Calculated properties

r2SCAN+rVV10 shifted to the HSE06 gap gives CsMg$_{2}$Hg$_{2}$As$_{3}$ in No. 115 a computed E$_{onset}$ − E$_{g}$ of 0.04 eV, an optical absorption edge at 10 μm⁻¹ (direct transitions only) of 1.86 eV, an α$_{direct}$ at λ = 589 nm of 22 per μm and a theoretical maximum power conversion efficiency of a 0.5 μm thick solar cell from direct absorption of 28.1 %. r2SCAN+rVV10 shifted to the HSE06 gap gives Bi$_{2}$CuUS$_{6}$ in No. 146 a computed E$_{onset}$ − E$_{g}$ of 0.24 eV, an optical absorption edge at 10 μm⁻¹ (direct transitions only) of 2.24 eV, an α$_{direct}$ at λ = 589 nm of 0.00 per μm and a theoretical maximum power conversion efficiency of a 0.5 μm thick solar cell from direct absorption of 16.9 %. r2SCAN shifted to the HSE06 gap predicts that rhombohedral K2Sn2O3 in R-3m has a computed E$_{onset}$ − E$_{g}$ of 0.02 eV, an optical absorption edge at 10 μm⁻¹ (direct transitions only) of 2.87 eV, an α$_{direct}$ at λ = 589 nm of 4.9 per μm and a theoretical maximum power conversion efficiency of a 0.5 μm thick solar cell from direct absorption of 27.4 %. r2SCAN shifted to the HSE06 gap predicts that Mg$_{3}$ReN$_{4}$ in No. 31 has a computed E$_{onset}$ − E$_{g}$ of 0.13 eV, an optical absorption edge at 10 μm⁻¹ (direct transitions only) of 1.11 eV, an α$_{direct}$ at λ = 589 nm of 6.3 per μm and a theoretical maximum power conversion efficiency of a 0.5 μm thick solar cell from direct absorption of 27.1 %. r2SCAN shifted to the HSE06 gap gives Ba4PdRe2O12 in C2/m a computed E$_{onset}$ − E$_{g}$ of 0.25 eV, an optical absorption edge at 10 μm⁻¹ (direct transitions only) of 3.03 eV, an α$_{direct}$ at λ = 589 nm of 0.00 per μm and a theoretical maximum power conversion efficiency of a 0.5 μm thick solar cell from direct absorption of 8.3 %. r2SCAN shifted to the HSE06 gap gives AgRu(SO$_{4}$)$_{2}$ in No. 12 a computed E$_{onset}$ − E$_{g}$ of 0.37 eV, an optical absorption edge at 10 μm⁻¹ (direct transitions only) of 3.15 eV, an α$_{direct}$ at λ = 589 nm of 0.00 per μm and a theoretical maximum power conversion efficiency of a 0.5 μm thick solar cell from direct absorption of 6.0 %. r2SCAN+rVV10 shifted to the HSE06 gap gives SnHgAg2SeS3 in Cm, no. 8 a computed E$_{onset}$ − E$_{g}$ of 0.04 eV, an optical absorption edge at 10 μm⁻¹ (direct transitions only) of 2.13 eV, an α$_{direct}$ at λ = 589 nm of 9.6 per μm and a theoretical maximum power conversion efficiency of a 0.5 μm thick solar cell from direct absorption of 25.2 %. r2SCAN+rVV10 shifted to the HSE06 gap gives CsHgGeSe3 in C2/m a computed E$_{onset}$ − E$_{g}$ of 0.34 eV, an optical absorption edge at 10 μm⁻¹ (direct transitions only) of 3.01 eV, an α$_{direct}$ at λ = 589 nm of 0.00 per μm and a theoretical maximum power conversion efficiency of a 0.5 μm thick solar cell from direct absorption of 11.2 %. r2SCAN+rVV10 shifted to the HSE06 gap predicts that KVS2 in C2/c has a computed E$_{onset}$ − E$_{g}$ of 0.01 eV, an optical absorption edge at 10 μm⁻¹ (direct transitions only) of 2.00 eV and a theoretical maximum power conversion efficiency of a 0.5 μm thick solar cell from direct absorption of 23.4 %. r2SCAN+U shifted to the HSE06 gap predicts that LiV2O2F3 in Cc has a computed E$_{onset}$ − E$_{g}$ of 0.07 eV, an optical absorption edge at 10 μm⁻¹ (direct transitions only) of 2.84 eV, an α$_{direct}$ at λ = 589 nm of 0.00 per μm and a theoretical maximum power conversion efficiency of a 0.5 μm thick solar cell from direct absorption of 8.5 %. r2SCAN+rVV10 shifted to the HSE06 gap predicts that SrSn$_{5}$Se$_{6}$ in No. 12 has a computed E$_{onset}$ − E$_{g}$ of 0.30 eV, an optical absorption edge at 10 μm⁻¹ (direct transitions only) of 1.16 eV, an α$_{direct}$ at λ = 589 nm of 60 per μm and a theoretical maximum power conversion efficiency of a 0.5 μm thick solar cell from direct absorption of 7.7 %. r2SCAN+U shifted to the HSE06 gap predicts that CoPt$_{3}$O$_{6}$ in No. 65 has a computed E$_{onset}$ − E$_{g}$ of 0.22 eV, an optical absorption edge at 10 μm⁻¹ (direct transitions only) of 1.71 eV, an α$_{direct}$ at λ = 589 nm of 7.6 per μm and a theoretical maximum power conversion efficiency of a 0.5 μm thick solar cell from direct absorption of 27.1 %. r2SCAN+rVV10 shifted to the HSE06 gap predicts that Tl$_{2}$ThSnTe$_{4}$ in No. 10 has a computed E$_{onset}$ − E$_{g}$ of 0.58 eV, an optical absorption edge at 10 μm⁻¹ (direct transitions only) of 2.07 eV, an α$_{direct}$ at λ = 589 nm of 13 per μm and a theoretical maximum power conversion efficiency of a 0.5 μm thick solar cell from direct absorption of 19.7 %. r2SCAN+rVV10 shifted to the HSE06 gap predicts that K2USnSe4 in P2/m has a computed E$_{onset}$ − E$_{g}$ of 0.40 eV, an optical absorption edge at 10 μm⁻¹ (direct transitions only) of 2.34 eV, an α$_{direct}$ at λ = 589 nm of 2.8 per μm and a theoretical maximum power conversion efficiency of a 0.5 μm thick solar cell from direct absorption of 18.9 %. r2SCAN+U shifted to the HSE06 gap gives SrLaMnWO6 in I-4 a computed E$_{onset}$ − E$_{g}$ of 0.67 eV, an optical absorption edge at 10 μm⁻¹ (direct transitions only) of 3.87 eV, an α$_{direct}$ at λ = 589 nm of 1.2 per μm and a theoretical maximum power conversion efficiency of a 0.5 μm thick solar cell from direct absorption of 17.1 %. r2SCAN shifted to the HSE06 gap gives Ti2VSe4 in Cm a computed E$_{onset}$ − E$_{g}$ of 0.36 eV, an optical absorption edge at 10 μm⁻¹ (direct transitions only) of 1.27 eV, an α$_{direct}$ at λ = 589 nm of 42 per μm and a theoretical maximum power conversion efficiency of a 0.5 μm thick solar cell from direct absorption of 20.3 %. r2SCAN+U shifted to the HSE06 gap gives CaFe3F9 in P21/m a computed E$_{onset}$ − E$_{g}$ of 1.99 eV, an optical absorption edge at 10 μm⁻¹ (direct transitions only) of 3.71 eV, an α$_{direct}$ at λ = 589 nm of 0.00 per μm and a theoretical maximum power conversion efficiency of a 0.5 μm thick solar cell from direct absorption of 2.4 %. r2SCAN shifted to the HSE06 gap predicts that Li$_{4}$CePu$_{3}$S$_{8}$ in No. 166 has a computed E$_{onset}$ − E$_{g}$ of 0.00 eV, an optical absorption edge at 10 μm⁻¹ (direct transitions only) of 2.97 eV, an α$_{direct}$ at λ = 589 nm of 0.00 per μm and a theoretical maximum power conversion efficiency of a 0.5 μm thick solar cell from direct absorption of 13.7 %. r2SCAN+rVV10 shifted to the HSE06 gap gives C$_{10}$H$_{4}$Cl$_{2}$N$_{2}$S in No. 2 a computed E$_{onset}$ − E$_{g}$ of 0.00 eV, an α$_{direct}$ at λ = 589 nm of 0.00 per μm and a theoretical maximum power conversion efficiency of a 0.5 μm thick solar cell from direct absorption of 19.1 %. r2SCAN+rVV10 shifted to the HSE06 gap gives CsRbK$_{4}$Bi$_{2}$ in No. 187 a computed E$_{onset}$ − E$_{g}$ of 0.26 eV, an optical absorption edge at 10 μm⁻¹ (direct transitions only) of 1.56 eV, an α$_{direct}$ at λ = 589 nm of 29 per μm and a theoretical maximum power conversion efficiency of a 0.5 μm thick solar cell from direct absorption of 1.6 %. r2SCAN+rVV10 shifted to the HSE06 gap gives YAuSe$_{2}$ in No. 31 a computed E$_{onset}$ − E$_{g}$ of 0.34 eV, an optical absorption edge at 10 μm⁻¹ (direct transitions only) of 2.63 eV, an α$_{direct}$ at λ = 589 nm of 0.00 per μm and a theoretical maximum power conversion efficiency of a 0.5 μm thick solar cell from direct absorption of 15.5 %. r2SCAN shifted to the HSE06 gap with spin–orbit coupling predicts that Na2TeI6 in R-3 has a computed E$_{onset}$ − E$_{g}$ of 0.08 eV, an optical absorption edge at 10 μm⁻¹ (direct transitions only) of 2.34 eV, an α$_{direct}$ at λ = 589 nm of 0.00 per μm and a theoretical maximum power conversion efficiency of a 0.5 μm thick solar cell from direct absorption of 16.6 %. r2SCAN+rVV10 shifted to the HSE06 gap predicts that Rb$_{3}$TeSe in No. 174 has a computed E$_{onset}$ − E$_{g}$ of 1.34 eV, an optical absorption edge at 10 μm⁻¹ (direct transitions only) of 4.06 eV, an α$_{direct}$ at λ = 589 nm of 0.00 per μm and a theoretical maximum power conversion efficiency of a 0.5 μm thick solar cell from direct absorption of 5.5 %. r2SCAN+rVV10 shifted to the HSE06 gap predicts that La$_{4}$AsP$_{2}$N in No. 63 has a computed E$_{onset}$ − E$_{g}$ of 0.19 eV, an optical absorption edge at 10 μm⁻¹ (direct transitions only) of 1.60 eV, an α$_{direct}$ at λ = 589 nm of 27 per μm and a theoretical maximum power conversion efficiency of a 0.5 μm thick solar cell from direct absorption of 8.2 %. r2SCAN shifted to the HSE06 gap predicts that K$_{3}$CrPu$_{2}$S$_{6}$ in No. 12 has a computed E$_{onset}$ − E$_{g}$ of 0.11 eV, an optical absorption edge at 10 μm⁻¹ (direct transitions only) of 1.97 eV and a theoretical maximum power conversion efficiency of a 0.5 μm thick solar cell from direct absorption of 26.3 %. r2SCAN shifted to the HSE06 gap predicts that Na$_{8}$P$_{2}$S in No. 12 has a computed E$_{onset}$ − E$_{g}$ of 0.31 eV, an optical absorption edge at 10 μm⁻¹ (direct transitions only) of 2.48 eV, an α$_{direct}$ at λ = 589 nm of 6.9 per μm and a theoretical maximum power conversion efficiency of a 0.5 μm thick solar cell from direct absorption of 26.3 %. r2SCAN shifted to the HSE06 gap gives La3PdO6 in R-3 a computed E$_{onset}$ − E$_{g}$ of 0.00 eV, an optical absorption edge at 10 μm⁻¹ (direct transitions only) of 2.76 eV, an α$_{direct}$ at λ = 589 nm of 0.00 per μm and a theoretical maximum power conversion efficiency of a 0.5 μm thick solar cell from direct absorption of 4.4 %. r2SCAN+U shifted to the HSE06 gap gives FeClO2 in P2/c a computed E$_{onset}$ − E$_{g}$ of 0.42 eV, an optical absorption edge at 10 μm⁻¹ (direct transitions only) of 2.56 eV, an α$_{direct}$ at λ = 589 nm of 0.00 per μm and a theoretical maximum power conversion efficiency of a 0.5 μm thick solar cell from direct absorption of 13.6 %. r2SCAN+rVV10 shifted to the HSE06 gap predicts that AgCuIn2Te4 in I-42m has a computed E$_{onset}$ − E$_{g}$ of 0.04 eV, an optical absorption edge at 10 μm⁻¹ (direct transitions only) of 1.82 eV, an α$_{direct}$ at λ = 589 nm of 21 per μm and a theoretical maximum power conversion efficiency of a 0.5 μm thick solar cell from direct absorption of 23.1 %. r2SCAN+U shifted to the HSE06 gap predicts that Ra$_{3}$Nb$_{2}$VO$_{9}$ in No. 164 has a computed E$_{onset}$ − E$_{g}$ of 0.34 eV, an optical absorption edge at 10 μm⁻¹ (direct transitions only) of 2.21 eV, an α$_{direct}$ at λ = 589 nm of 1.6 per μm and a theoretical maximum power conversion efficiency of a 0.5 μm thick solar cell from direct absorption of 17.4 %. r2SCAN shifted to the HSE06 gap with spin–orbit coupling predicts that BaAgBiTe$_{3}$ in No. 11 has a computed E$_{onset}$ − E$_{g}$ of 0.42 eV, an optical absorption edge at 10 μm⁻¹ (direct transitions only) of 1.52 eV, an α$_{direct}$ at λ = 589 nm of 25 per μm and a theoretical maximum power conversion efficiency of a 0.5 μm thick solar cell from direct absorption of 15.8 %. r2SCAN+rVV10 shifted to the HSE06 gap gives RbTlMoS4 in Cmcm a computed E$_{onset}$ − E$_{g}$ of 0.34 eV, an optical absorption edge at 10 μm⁻¹ (direct transitions only) of 1.89 eV, an α$_{direct}$ at λ = 589 nm of 12 per μm and a theoretical maximum power conversion efficiency of a 0.5 μm thick solar cell from direct absorption of 24.6 %.